First-principles data

At the r2SCAN+rVV10 level, C5H4BrNO in Pna21 shows a modulus of rigidity of 5.9 GPa, a Young modulus of 15.6 GPa, a Poisson's coefficient ν of 0.32, a density of 2.08 g/cm³, a bulk modulus of 12.1 GPa and a universal anisotropy index (5G_V/GR + KV/KR − 6) of 7.5.

According to r2SCAN, Al₅Zn₃La₂ in Ibam, No. 72 has a theoretical band gap of 0.0 eV.

At the r2SCAN level, Ca₅V₃O₁₄ in P6₃/m, No. 176 shows a density of 3.29 g/cm³.

According to r2SCAN, PAs3Te6 in P21/m has a density of 5.430 g/cm³, an average nearest-neighbor distance of 2.634 Å, an a of 12.95 Å, a unit-cell edge length b of 4.013 Å, a c of 13.14 Å and an interaxial angle β in the conventional cell of 113.8 °.

At the r2SCAN level, LaB6 in Pm-3m shows a formation energy from the elements of -0.6 eV atom⁻¹. Experimentally, it has a formation enthalpy of -400.4 kJ/mol, or -0.5928 eV/atom (298 K, solution calorimetry in Pt).

At the LDA level, SnGeSi₂O₈ in Immm, No. 71 shows a volume per atom of 9 Å³ per atom.

According to SevenNet-0 (machine-learned potential), Al₄AgCuMo₁₀ in I-42m, No. 121 has a polycrystalline shear modulus in the Voigt-Reuss-Hill approximation of 70.69 GPa, a Hill Young's modulus EH of 189.2 GPa, a second-order elastic constant C11 of 295.6 GPa, a second-order elastic constant C12 of 198.2 GPa, a second-order elastic constant C13 of 101.7 GPa and a second-order elastic constant C33 of 362.8 GPa.

According to r2SCAN, PtNi₃Y₂Si₄ in P-4m2, No. 115 has a principal EFG component Vzz at the Y site of 2.49 ×10²¹ V/m² and an EFG asymmetry (Y) of 0.11.

According to r2SCAN with spin–orbit coupling, hole transport in K₂Mg(CO₃)₂ (potassium magnesium carbonate) in R-3m, No. 166 has a thermoelectric power at 300 K and a carrier density of 1e+18 cm⁻³ of 629 μV K⁻¹, a thermoelectric power at 300 K and a carrier density of 1e+19 cm⁻³ of 431 μV K⁻¹, a thermoelectric power at 300 K and a carrier density of 1e+20 cm⁻³ of 237 μV K⁻¹ and a thermoelectric power at 300 K and a carrier density of 1e+21 cm⁻³ of 66 μV K⁻¹.

According to r2SCAN+D3(BJ), Cu2MoCl6 in R3 has a volume per atom of 22 Å³ per atom.

At the mBEEF level, Ti3Si in Cmcm shows a density of states within about 0.2 eV of the Fermi energy of 0.852 states/eV per atom.

According to r2SCAN, WRuPt4 in C2/m has an elastic constant C44 of 125 GPa, an elastic constant C55 of 107 GPa, an elastic constant C66 of 150 GPa, an elastic constant C15 of 29.1 GPa, an elastic constant C25 of -25.3 GPa and an elastic constant C35 of -9.4 GPa.

According to r2SCAN, Sn₃Pt₄CaSr₂ in P-4m2, No. 115 has a Pt–Sn nearest-neighbor distance of 2.63 Å, a Ca–Pt nearest-neighbor distance of 2.81 Å and a Sr–Pt nearest-neighbor distance of 3.46 Å.

According to r2SCAN, TmRuSi in Pnma has an elastic constant C11 of 243 GPa, an elastic constant C12 of 97.1 GPa, an elastic constant C13 of 96.6 GPa, an elastic constant C22 of 225 GPa, an elastic constant C23 of 139 GPa and an elastic constant C33 of 202 GPa.

At the r2SCAN+rVV10 level, GaLa₄Te₂Se in P2/m, No. 10 shows a real part of the dielectric function at 633 nm of 2.0 and an optical dielectric constant (imaginary part, 633 nm) of 7.0.

At the HSE06 level, Cl on O's site in ilmenite-type ZnTiO3 in R-3 (remark: further charges may be stable) shows a 0–0 transition energy for hole capture starting from charge state 0 of 3.93 eV, a dFC (hole capture, initial charge state 0) of 1.03 eV, a ⟨ħω⟩ (h⁺ capture, initial q = 0) of 69 meV, a Huang–Rhys factor S (lower bound, hole capture, q = 0) of 15.0, a classical energy barrier for hole capture by multiphonon emission at charge 0 of 2.02 eV and a peak emission energy Eem for hole capture at charge 0 (if radiative) of 2.89 eV.

According to HSE06, 3R-copper indium oxide (+0.75% axial strain in the [11-20] direction) has a lowest zone-center optical phonon frequency (negative if imaginary) of 125.8 cm-1.

According to r2SCAN+rVV10, IrF4 in P21/c has a TN of 20 K, a T_ord (mean field) of 29 K, a TCW of 18 K, a width of the magnon spectrum of 27 meV, a spin-wave velocity along the fastest direction of 2.6 km s⁻¹ and a lowest magnon velocity of 1.6 km s⁻¹.

According to r2SCAN+rVV10, C₂₀H₂₄Br₂N₈O₆S₂ in P-1, No. 2 has an electron effective mass of 17.00 m_e.

According to r2SCAN+D3(BJ), Pt₄HfSe₉Te in P3m1, No. 156 has a lowest zone-center optical phonon frequency (negative if imaginary) of 16.73 cm-1.

According to SOGGA, Cu₃AsTe₄ in I-42m, No. 121 (+2% axial strain in the [100] direction) has a density of states within about 0.2 eV of the Fermi energy of 0.385 states/eV per atom.

At the r2SCAN level, alpha-silver metavanadate shows an electron effective mass in a direction tilted 7 degrees from the perpendicular to the ab plane of 1.6 m_e, a me*[010] of 3.4 m_e and an electron effective mass me* at 7° from a of 4.7 m_e.

At the r2SCAN level, GdRbO₂ in R-3m, No. 166 shows a TCW of -24 K.

At the r2SCAN+rVV10 level, RaAt₂ in Fm-3m, No. 225 shows a theoretical band gap of 3.1 eV.